First-principles data

* rhombohedral GeCSi6 [R3, #146]: PET-OMAD-S (machine-learned potential) cell volume (hexagonal axes, 24 atoms) 373.8 Å³